Computed values

According to r²SCAN+rVV10, Pu2TeI2 in R-3m, #166 has a density of states at the Fermi level with spin-orbit coupling of 1.52 per eV per atom.
According to r²SCAN, HfNb in Imma, #74 has a density of states at the Fermi level with spin-orbit coupling of 1.35 per eV per atom and a cohesive energy Ec including the spin-orbit interaction of 6.14 eV atom⁻¹.
According to r²SCAN+rVV10, Y5ZrSb6 in C2/m, #12 has a density of states at the Fermi level with spin-orbit coupling of 0.23 per eV per atom.
According to r²SCAN, Fr2UTe3O12 in R-3m, #166 has a density of states at the Fermi level with spin-orbit coupling of 0.09 per eV per atom.